formula; symmetry; theory; net moment per formula unit [μB]
BiTaO4; Cmc21; r²SCANh; 0.00
ZrTi7C16O48; No. 2; r²SCANh; 0.00
Rh2Ac; No. 227; DFT (r2SCAN); 0.00
Ga(CO3)F; P21; r²SCAN+rVV10; 0.00